{"compound": "Fe₅Zr₂B₄", "space_group": "No. 69", "method": "r²SCAN", "magnetic moment [μB per formula unit]": 4.19}
{"compound": "MoNaSeS", "space_group": "No. 2", "method": "r2SCAN+rVV10", "magnetic moment [μB per formula unit]": 0.00}
{"compound": "NbMnPb2Si2", "space_group": "C2/m", "method": "PBEsol", "remark": "another spin order may be lower", "magnetic moment [μB per formula unit]": 3.22}
{"compound": "IrFeO₄", "space_group": "No. 109", "method": "r²SCAN", "magnetic moment [μB per formula unit]": 0.00}
{"compound": "Pd₂Ni₃Co", "space_group": "No. 156", "method": "PBEsol", "remark": "another spin order may be lower", "magnetic moment [μB per formula unit]": 4.12}
{"compound": "Ni₂BiScO₆", "space_group": "No. 5", "method": "r²SCAN", "magnetic moment [μB per formula unit]": 0.11}
{"compound": "Fe₄YB", "space_group": "No. 191", "method": "r²SCAN", "magnetic moment [μB per formula unit]": 8.39}
{"compound": "InBaI₃", "space_group": "No. 176", "method": "r²SCAN", "magnetic moment [μB per formula unit]": 0.00}
{"compound": "V₂SrSb₂O₇", "space_group": "No. 155", "method": "r²SCAN", "magnetic moment [μB per formula unit]": 0.00}
{"compound": "NiMgKO₆I", "space_group": "No. 149", "method": "HSE06", "magnetic moment [μB per formula unit]": 2.0}
{"compound": "Al₃Os₄Ta", "space_group": "No. 139", "method": "r²SCAN", "magnetic moment [μB per formula unit]": 0.00}
{"compound": "Ni₂PdCoFe₂", "space_group": "No. 12", "method": "PBEsol", "remark": "another spin order may be lower", "magnetic moment [μB per formula unit]": 8.46}
{"compound": "V2Ti2S7Se", "space_group": "P3m1", "method": "PBE+D3(BJ)", "remark": "another spin order may be lower", "magnetic moment [μB per formula unit]": 1.34}
{"compound": "Pd₄Mn", "space_group": "No. 65", "method": "r²SCAN", "magnetic moment [μB per formula unit]": 5.28}
{"compound": "VNa₃O₄", "space_group": "No. 121", "method": "r²SCAN", "magnetic moment [μB per formula unit]": 0.00}
{"compound": "Cu₂Pt₅Rh₂", "space_group": "No. 12", "method": "r²SCAN", "magnetic moment [μB per formula unit]": 0.00}
{"compound": "KCu2P", "space_group": "R-3m", "method": "r²SCAN", "magnetic moment [μB per formula unit]": 0.00}
{"compound": "ZnPdGd", "space_group": "No. 189", "method": "r²SCAN", "magnetic moment [μB per formula unit]": 0.00}
{"compound": "RuFe₃Sr₄O₁₂", "space_group": "No. 123", "method": "r²SCAN", "magnetic moment [μB per formula unit]": 9.98}
{"compound": "Mo₂RuSe₄", "space_group": "No. 2", "method": "r²SCAN", "magnetic moment [μB per formula unit]": 0.00}
{"compound": "LaSbS₃", "space_group": "No. 33", "method": "r²SCAN", "magnetic moment [μB per formula unit]": 0.00}
{"compound": "Ga₃Ba₃SbSi₂O₁₄", "space_group": "No. 150", "method": "r²SCAN", "magnetic moment [μB per formula unit]": 0.00}
{"compound": "AlCoCu₂S₄", "space_group": "No. 115", "method": "r²SCAN", "magnetic moment [μB per formula unit]": 0.00}
{"compound": "YMnInS3", "space_group": "Pnma", "method": "r²SCAN", "magnetic moment [μB per formula unit]": 0.00}